Task: estimate the r2SCAN result for K₄Ti₂Ta₂O₁₁ in R-3m.
Answer: conventional cell volume (hexagonal axes) 824.2 Å³ and number of atoms in the cell 57

Q: What does Stillinger-Weber (force field) give for Zn₂SSe in P3m1?
A: The conventional cell volume is 85.68 Å³ and the number of formula units Z is 1.

Task: estimate the r²SCAN+rVV10 result for TaPb7Se2 in P3m1.
Answer: unit cell volume (Z = 1) 278.9 Å³ and volume per atom 27.89 Å³

Task: estimate the PBEsol result for EuBaTi₂O₆ in P4/mmm.
Answer: cell volume V 121.4 Å³ and number of formula units Z 1

Task: estimate the PET-OMat-S (machine-learned potential) result for Ga₆NP₅ in P3m1.
Answer: cell volume (12 atoms) 232.1 Å³

Q: What does r2SCAN give for HfZnAl in Imma?
A: The unit-cell volume (Z = 4) is 198.4 Å³.

Q: What does PBE give for Hg2BiBr in P3m1?
A: The volume of the conventional unit cell is 138.6 Å³ and the number of atoms in the cell is 4.

Task: estimate the MACE-MPA-0 (machine-learned potential) result for Zn₈SeTe₇ in Pmm2.
Answer: conventional cell volume 464.9 Å³ and number of formula units Z 1

Task: estimate the HSE06 result for BaCdSn in P6₃/mmc.
Answer: unit cell volume 207.0 Å³, number of formula units Z 2 and volume per atom 34.50 Å³

Task: estimate the r²SCAN+rVV10 result for W₃MoS₈ in P-6m2.
Answer: volume of the conventional unit cell 217.3 Å³, number of formula units Z 1 and volume per atom 18.11 Å³

Q: What does r2SCAN give for SrCdH₄F₈ in F222?
A: The unit cell volume is 630.3 Å³ and the number of formula units Z is 4.

Q: What does SG4 give for AgGeSiAs3 in P1?
A: The unit cell volume (6 atoms) is 136.3 Å³ and the volume per atom is 22.72 Å³.

Q: What does r²SCAN+SOC give for ZrCu₂Ga in Fm-3m?
A: The unit cell volume (16 atoms) is 236.1 Å³.

Q: What does HSE12s give for Na₃LiCu₄S₄ in C2/m?
A: The cell volume V (24 atoms) is 414.7 Å³ and the volume per atom is 17.28 Å³.

Q: What does PBEsol give for Ni4In5 in I4/mmm?
A: The unit cell volume is 294.2 Å³ and the number of formula units Z is 2.

Q: What does SevenNet-l3i5 (machine-learned potential) give for WC-type CrC?
A: The unit-cell volume is 16.65 Å³ and the number of formula units Z is 1.